DFT results

When a Li_{Ca} center in beta-Ca₂SiO₄ (4e site (0.3, 0.66, 0.57)) is calculated with r2SCAN with HSE06 band edges (remark: further charges may be stable), the zero phonon line (electron capture at charge 0) is 5.15 eV, the relaxation energy (electron capture at charge 0) is 1.66 eV, the mean phonon energy (electron capture at charge 0) is 71 meV, the lower bound on the Huang Rhys factor (electron capture at charge 0) is 23.3, the classical barrier to nonradiative capture (electron capture at charge 0) is 1.84 eV and the emission peak if radiative (electron capture at charge 0) is 3.49 eV. When a Hᵢ center in HfK₂H₆ in P-62m, no. 189 is calculated with r2SCAN with HSE06 band edges, the zero phonon line (electron capture at charge 0) is 2.47 eV, the relaxation energy (electron capture at charge 0) is 0.68 eV, the mean phonon energy (electron capture at charge 0) is 126 meV, the classical barrier to nonradiative capture (electron capture at charge 0) is 1.17 eV, the emission peak if radiative (electron capture at charge 0) is 1.79 eV and the emission width at 300 K (electron capture at charge 0) is 0.70 eV. When a Li_{Sn} center in SnPO₃F in P2₁/c, no. 14 is calculated with r2SCAN+rVV10 with HSE06 band edges (remark: further charges may be stable), the zero phonon line (electron capture at charge 0) is 3.16 eV, the relaxation energy (electron capture at charge 0) is 1.52 eV, the mean phonon energy (electron capture at charge 0) is 63 meV, the classical barrier to nonradiative capture (electron capture at charge 0) is 0.44 eV, the emission peak if radiative (electron capture at charge 0) is 1.64 eV and the emission width at 300 K (electron capture at charge 0) is 0.80 eV. We ran r2SCAN with HSE06 band edges on a Tiᵢ center in TiMg₆O₈ in Fm-3m, no. 225 and found that its zero phonon line (hole capture at charge +3) is 3.72 eV, its relaxation energy (hole capture at charge +3) is 1.99 eV, its mean phonon energy (hole capture at charge +3) is 75 meV, its lower bound on the Huang Rhys factor (hole capture at charge +3) is 26.5, its classical barrier to nonradiative capture (hole capture at charge +3) is 0.38 eV and its emission peak if radiative (hole capture at charge +3) is 1.73 eV. When a V_{O} center in BaZr₄P₆O₂₄ in R-3, no. 148 (at (-0.02, 0.18, 0.8), Wyckoff 18f) is calculated with r2SCAN with HSE06 band edges, the zero phonon line (electron capture at charge +2) is 3.51 eV and the classical barrier to nonradiative capture (electron capture at charge +2) is 0.03 eV. We ran r2SCAN+rVV10 with HSE06 band edges on a V_{O} center in Ba₅P₂O₂ in Ima2, no. 46 (Wyckoff position 4a (0, 0, 0.4)) and found that its zero phonon line (electron capture at charge +2) is 1.37 eV, its relaxation energy (electron capture at charge +2) is 0.38 eV, its mean phonon energy (electron capture at charge +2) is 30 meV, its lower bound on the Huang Rhys factor (electron capture at charge +2) is 13.0, its classical barrier to nonradiative capture (electron capture at charge +2) is 0.63 eV and its emission peak if radiative (electron capture at charge +2) is 0.98 eV. When N on O's site in ZnSe2O5 in Pbcn (site 4c at 0 0.43 0.25) is calculated with r2SCAN with HSE06 band edges, the zero phonon line (electron capture at charge 0) is 3.10 eV, the relaxation energy (electron capture at charge 0) is 0.63 eV, the mean phonon energy (electron capture at charge 0) is 64 meV and the emission peak if radiative (electron capture at charge 0) is 2.47 eV. When a N_{O} center in Nb₂ZrZnO₈ in P2, no. 3 (2e site (0.28, 0.8, 0.81)) is calculated with r2SCAN with HSE06 band edges (remark: further charges may be stable), the zero phonon line (electron capture at charge 0) is 2.80 eV, the relaxation energy (electron capture at charge 0) is 1.17 eV, the mean phonon energy (electron capture at charge 0) is 59 meV, the lower bound on the Huang Rhys factor (electron capture at charge 0) is 19.8 and the emission peak if radiative (electron capture at charge 0) is 1.63 eV. When a Hᵢ center in delafossite ScAgO₂ in R-3m, no. 166 is calculated with r2SCAN with HSE06 band edges, the zero phonon line (hole capture at charge -1) is 2.32 eV, the relaxation energy (hole capture at charge -1) is 0.40 eV, the mean phonon energy (hole capture at charge -1) is 60 meV, the lower bound on the Huang Rhys factor (hole capture at charge -1) is 6.7, the classical barrier to nonradiative capture (hole capture at charge -1) is 2.28 eV and the emission peak if radiative (hole capture at charge -1) is 1.91 eV. When a S_{O} center in La₃ONS₂ in C2/m, no. 12 is calculated with r2SCAN with HSE06 band edges, the zero phonon line (electron capture at charge +1) is 2.36 eV, the relaxation energy (electron capture at charge +1) is 0.39 eV, the mean phonon energy (electron capture at charge +1) is 39 meV, the lower bound on the Huang Rhys factor (electron capture at charge +1) is 9.8, the classical barrier to nonradiative capture (electron capture at charge +1) is 2.53 eV and the emission peak if radiative (electron capture at charge +1) is 1.98 eV. We ran DFT-HSE06 on a Mo_{V} center in beta-V₂Mg₂O₇ (2i position, fractional coordinates 0.46, 0.15, 0.36) (remark: further charges may be stable) and found that its zero phonon line (hole capture at charge 0) is 2.81 eV, its relaxation energy (hole capture at charge 0) is 1.06 eV, its mean phonon energy (hole capture at charge 0) is 83 meV, its lower bound on the Huang Rhys factor (hole capture at charge 0) is 12.8, its classical barrier to nonradiative capture (hole capture at charge 0) is 0.72 eV and its emission peak if radiative (hole capture at charge 0) is 1.75 eV. When a Cr_{Ga} center in Ga₄GeSb₂Te in I-42m, no. 121 is calculated with r2SCAN+rVV10 with HSE06 band edges, the zero phonon line (electron capture at charge 0) is 0.47 eV, the relaxation energy (electron capture at charge 0) is 0.13 eV, the mean phonon energy (electron capture at charge 0) is 18 meV, the lower bound on the Huang Rhys factor (electron capture at charge 0) is 7.4, the classical barrier to nonradiative capture (electron capture at charge 0) is 0.21 eV and the emission peak if radiative (electron capture at charge 0) is 0.33 eV.